Simulation summary

At the r²SCAN+rVV10 level, Ti3AuSb5 (P21/m, #11) shows a volume of the conventional unit cell of 379.6 Å³ and a number of atoms in the cell of 18.